Calculated properties

1. Cu2CrS4 (No. 121), holes: HSE06 with spin–orbit coupling S (900 K, doping 1e+18 cm⁻³) 657 μV/K, S (900 K, doping 1e+19 cm⁻³) 519 μV/K, S (900 K, doping 1e+20 cm⁻³) 323 μV/K, S (900 K, doping 1e+21 cm⁻³) 144 μV/K
2. Zn2NI (No. 62), holes: r2SCAN with spin–orbit coupling S (900 K, doping 1e+18 cm⁻³) 794 μV/K, S (900 K, doping 1e+19 cm⁻³) 596 μV/K, S (900 K, doping 1e+20 cm⁻³) 398 μV/K, S (900 K, doping 1e+21 cm⁻³) 206 μV/K
3. 1T-PtS2, n-type conduction: r2SCAN with spin–orbit coupling (remark: The undoped crystal's own electrons and holes change the coefficient by 10 μV/K or more up to 10¹⁹ per cm³ at 900 K, and the second set's often at heavier doping and lower temperature too. Those values hang on the gap, and on giving electrons and holes the same relaxation time. r2SCAN usually makes a gap too narrow. HSE06 gives these bands a gap of 1.29 eV) S (900 K, doping 1e+18 cm⁻³) -283 μV/K, S (900 K, doping 1e+19 cm⁻³) -531 μV/K, S (900 K, doping 1e+20 cm⁻³) -383 μV/K, S (900 K, doping 1e+21 cm⁻³) -201 μV/K
4. stannite CuZn2GaSe4, holes: HSE06 with spin–orbit coupling S (900 K, doping 1e+18 cm⁻³) 690 μV/K, S (900 K, doping 1e+19 cm⁻³) 492 μV/K, S (900 K, doping 1e+20 cm⁻³) 301 μV/K, S (900 K, doping 1e+21 cm⁻³) 143 μV/K